Calculated properties

CdHg2S4Zn [No. 121], at 300 K | r2SCAN | median free path ℓ of the phonons that carry heat 8.4 nm | median heat-carrier speed 1.5 km/s | τ_median of heat-conducting phonons 5.5 ps
AsIn4P2Sb [No. 156], at 4 GPa | r2SCAN | lowest optical-branch frequency at the BZ center (negative for an imaginary mode) 26.11 cm^-1
AgSn5As4 [I4/mmm] | r2SCAN | hyperbolic bandwidth 0.00 eV | absorptive part ε2 of the interband dielectric function averaged from 800 to 2500 nm 52
F3V [No. 15] | r2SCAN+U shifted to the HSE06 gap | static refractive index n(0) 1.63 | high-frequency relative permittivity 2.66 | 589 nm refractive index 1.69 | birefringence in the long-wavelength limit 0.038 | refractive-index anisotropy at 589 nm 0.052 | νd 10 [observed: F3V (R-3c): refractive index = 1.544 (at 589 nm, along c)]
SmTe2Tl [No. 166] | r2SCAN+rVV10 | density-of-states mass of conduction electrons 2.3 m_0 | NC (300 K) 8.8e+19 cm^-3 | energy separation to the next conduction band 0.79 eV | mh* 0.22 m_0 | hole DOS effective mass 0.21 m_0 | Nv at room temperature 2.5e+18 cm^-3
B2NiO6Si [No. 148] | r2SCAN+U | single-axis rms displacement u_rms (Ni, 0 K) 0.038 angstrom | single-axis rms displacement u_rms (Si, 0 K) 0.038 angstrom | single-axis rms displacement u_rms (B, 0 K) 0.048 angstrom | single-axis rms displacement u_rms (O, 0 K) 0.048 angstrom
Br4GaKRb2 [No. 10] | r2SCAN with spin–orbit coupling | valence-band spin-splitting energy 0.00 meV | spin-splitting parameter α of the valence band 0.00 eV Å | spin splitting ΔCB 0.00 meV | conduction-band spin-splitting coefficient α 0.00 eV Å
CsYW2O8 [P-3m1] | r2SCAN | hull distance 16 meV atom⁻¹ | cohesive energy Ec 6.36 eV/atom | ρ_calc 4.62 g/cm^3 | formation energy E_f calculated with spin–orbit coupling (SOC) -2.727 eV/atom
B4MoTi [No. 191], spin-orbit: if heavy | r2SCAN with the coupling to phonons | γ (r2SCAN, with SOC correction if any) 8.79 mJ/(mol K²)
EuBrI [Pnma], neutral Br vacancy, 24-atom cell | PBEsol | net spin magnetization integrated over the cell 57 μB | maximum atom-resolved spin moment 6.985 μB
GaAs0.889Sb0.111 [No. 216], randomly substituted solid solution | HSE06 | calculated band-gap energy (incl. SOC) 1.15 eV | calculated Eg bowing factor 1.20 eV
Cu4HfNi [No. 216] | r2SCAN | real part of the dielectric function at 633 nm -2.5 | imaginary relative permittivity (2nk) at 633 nm 35
vasilite (Pd16S7), (110) facet | r2SCAN (remark: on the Pd side of (110), next to Pd) | kinetic barrier to dissociative adsorption of H2O gas with the r2SCAN meta-GGA 0.15 eV | dissociation barrier of adsorbed H2O (r2SCAN) 1.05 eV | energy of the H2O dissociation transition state with the r2SCAN functional 0.151 eV | DFT-r2SCAN energy of side-by-side H2O dissociation products -0.64 eV
LiScIrP [F-43m] | Meep, on r2SCAN with the gap of HSE06 | wire grid polarizer contrast ratio at 365 nm 31.8 dB | wire-grid polarizer transmittance at 365 nm 64 %
Li2CdGeS4 [Pmn21] | r2SCAN+rVV10 | ρ_calc 3.23 g/cm^3 | decomposition energy (negative if stable) -11 meV atom⁻¹ | cohesive energy Ec 3.60 eV/atom
LaAlO3 [Cmcm], Mg on La's site, site 8e at 0.33 0 0 | r2SCAN with HSE06 band edges | acceptor level (0/-) above Ev 1.52 eV | acceptor level (0/-) below Ec 4.56 eV